DFT results

KAuTe (space group #194); PBEsol (remark: without LO-TO splitting); highest optical phonon frequency at Γ: 129 cm^-1